DFT results

Rb2NaAgBr4 (space group Imma)
functional: r2SCAN+rVV10
minimum silver–bromine bond distance d_min: 2.96 Å
minimum sodium–bromine bond distance d_min: 2.99 Å
minimum rubidium–bromine bond distance d_min: 3.32 Å